Calculated properties

CaSn4Se5 (Immm) | r2SCAN+rVV10 | electron occupation of the 5s subshell per tin atom: 1.9 | tin 5s band centre (filled states only, valence band top at zero): -6.42 eV | electron occupation of the 5p subshell per tin atom: 1.7 | electron occupation of the 4p subshell per selenium atom: 4.7 | selenium 4p band centre (filled states only, valence band top at zero): -3.52 eV
C7H4FeN3O2S2 (P-1) | r2SCAN+rVV10 | conduction-band effective mass at 7° from [01−1]: 21 m0